Na₂GeN₂ [I4/mmm, no. 139] by GGA-PBEsol (remark: doubtful) -> static dielectric constant 8.5
dipotassium disulfide (K₂S₂) [P6₃/mmc, no. 194] by r2SCAN+rVV10 -> volume 29.1 Å³ per atom
Ga2S5 [C2/m], (111) surface by r2SCAN+rVV10 (remark: perhaps lowered by a distortion) -> surface energy 0.20 J/m²
Zr₆Sn₂O [P4/mnc, no. 128] by r²SCAN -> states at the Fermi level 0.54 per eV per atom
Sr2MnGe2O7 [P-421m] by r2SCAN+U -> bulk modulus 80 GPa
HfSeS [P2₁/m, no. 11] by r2SCAN+rVV10 -> exfoliation energy 17.6 meV/Å², exfoliation energy 69 meV/atom, exfoliation energy from a better stacking 17.9 meV/Å²
copper(I) tetracyanoborate (CuBC₄N₄) [P-43m, no. 215], Cr incorporated on the Cu sublattice, 1 in every 4 substituted by r²SCAN -> net spin moment of the cell 5 μB, largest spin moment on one atom 3.356 μB
Rb₄LiNp₃O₁₂ [I4/mmm, no. 139] by r2SCAN+U -> magnetic moment 0.00 μB per atom
Mg3Ga2O6 [R3m], on the lattice of Mg3In2O6 by evGW@r2SCAN -> calculated smallest direct gap 3.945 eV
3C-carborundum, Si-vacancy-assisted migration of Si-site P, neutral charge state, unpaired electrons: 1 by RPA+ on r2SCAN's orbitals (remark: The program warned of lost_moment; this method missed its lab check) -> migration barrier (in all three dimensions) 5.12 eV
chalcopyrite GaAlAs₂, p-type carriers by HSE06 + spin-orbit coupling -> Seebeck coefficient at 900 K (doping 1e+18 per cm³) 646 μV/K, Seebeck coefficient at 900 K (doping 1e+19 per cm³) 449 μV/K, Seebeck coefficient at 900 K (doping 1e+20 per cm³) 261 μV/K, Seebeck coefficient at 900 K (doping 1e+21 per cm³) 117 μV/K
layered perovskite dipotassium tetrafluorozincate, Cl incorporated on the F sublattice (6-fold site), 1 in every 20 substituted by SevenNet-l3i5 (machine-learned potential) -> substitution energy 2.51 eV
C₁₆H₁₂BrN₃S [P-1, no. 2] by HSE -> calculated least direct gap 1.65 eV, calculated band gap with spin-orbit coupling 1.60 eV
V2Ni3 [I4/mmm], on the lattice of V2Pd3 by r²SCAN -> lowest optical phonon at the zone centre (negative if imaginary) 81.28 cm⁻¹
Mg₃Ni₃PdO₈ [R-3m, no. 166] by HSE -> sizes of the largest moments within atomic spheres (Ni) 1.72 μB, sizes of the largest moments within atomic spheres (O) 0.12 μB
copper(II) aluminate (CuAl₂O₄) [P1, no. 1] by r2SCAN+U -> formation energy -2.59 eV per atom; vs measured: CuAl2O4 (Fd-3m): formation enthalpy = -1823 kJ/mol (298 K)
CsPBr3 [P-1] by r2SCAN+rVV10 shifted to the HSE06 gap -> calculated onset above band gap 0.04 eV, onset of direct absorption at 10 per μm 3.40 eV, direct absorption at 589 nm 0.00 per μm, efficiency of an ideal solar cell 0.5 μm thick by direct absorption 9.3 %
Rb₂Sr(SeO₄)₂ [R-3m, no. 166] by r²SCAN -> gap slope with pressure 57.8 meV/GPa, calculated gap slope with log volume -2.42 eV, calculated least direct gap slope with log volume -2.42 eV, hydrostatic bulk modulus 41.9 GPa
CaMgAl [Imma] by r²SCAN -> states at the Fermi level 0.55 per eV per atom
Mn3AlB [P63/mmc] by r²SCAN -> magnetic moment 1.83 μB per atom
titanium(IV) oxide-II (110) [Pbcn, no. 60], film thickness 7.0 Å by GGA-PBEsol -> surface electron affinity 4.63 eV; vs measured: TiO2 (phase not stated): surface electron affinity = 4.8 eV (single crystal, (110) face, derived from measured work function minus bulk Fermi level depth, UPS and conductivity)
C₄H₁₀Cl₃N₂O₂U [P-1, no. 2] by HSE -> calculated band gap 3.09 eV
KHgPdCl₆ [C2, no. 5] by r2SCAN+rVV10 -> hole mass (at 9° from c) 22 m_e
osmium digermanide (OsGe₂) [C2/m, no. 12], (20-1) slab by r²SCAN -> work function 4.90 eV
α-diplatinum silicide by LDA (VWN) -> density of states within about 0.2 eV of the Fermi level 0.252 states/eV per atom, mean Fermi velocity 10.44 10⁵ m/s
Zn₂SnSiAs₄ [I-4, no. 82] by r2SCAN+rVV10 -> elongation of the equilibrium shape 1.04, flatness of the equilibrium shape 1, share of the equilibrium shape on its main form of face 38 %, mean surface energy of the equilibrium shape 0.89 J/m², formation energy of a 5 nm particle -0.090 eV per atom, sphericity of the equilibrium shape 0.96
Mg₄Ru₂GeSi [P-6m2, no. 187] by r²SCAN -> resistivity times mean free path along worst axis 17.6 ×10⁻¹⁶ Ω m²
Zn₂GaAl₂ [P2/m, no. 10] by vdW-DF-cx -> density of states within about 0.2 eV of the Fermi level 0.325 states/eV per atom
Fe4Co2PtNi3 [Amm2], at 6 GPa by r²SCAN -> magnetic moment 1.74 μB per atom
Sc₆AuGa₃ [P2₁/m, no. 11] by r²SCAN -> states at the Fermi level 0.60 per eV per atom
La₁₀GaSi₅ [C2, no. 5] by r²SCAN -> log moment slope with log volume 3.44, hydrostatic bulk modulus 48.1 GPa
Y₆BiO₁₂ [R-3, no. 148], ε_biax = -4.5% in the (11-20) plane by MACE-MPA-0 (machine-learned potential) -> volume 13.7 Å³ per atom